We ran DFT-PBEsol on AlGaBN3 [#44] and found that its volume of the unit cell (Z = 2) is 109.0 Å³.
When GaBiO2 [#166] is calculated with DFT (r2SCAN), the volume of the unit cell (hexagonal axes, 12 atoms) is 173.4 Å³ and the volume per atom is 14.45 Å³.
When Al5As3Sb2 [#119] is calculated with DFT (LDA), the volume of the unit cell is 492.7 Å³, the number of atoms in the cell is 20 and the volume per atom is 24.64 Å³.
When VRh4Pt4 [I4/mmm] is calculated with DFT (r2SCAN), the volume of the unit cell (18 atoms) is 256.7 Å³.
When InCdLiTe2Se [#1] is calculated with DFT-PBEsol, the volume of the unit cell is 183.2 Å³, the number of formula units Z is 1 and the volume per atom is 30.54 Å³.
We ran DFT (r2SCAN) on Cu21OTe16 [Pm] and found that its volume of the unit cell (Z = 1) is 789.3 Å³ and its volume per atom is 20.77 Å³.
We ran r2SCAN+SOC on Ca4Sr2Ba2Si3Ge [#107] and found that its volume of the unit cell is 784.4 Å³, its number of formula units Z is 2 and its volume per atom is 32.68 Å³.
When Mg2BaTeS2 [#71] is calculated with hybrid DFT (HSE06), the volume of the unit cell (12 atoms) is 315.0 Å³ and the volume per atom is 26.25 Å³.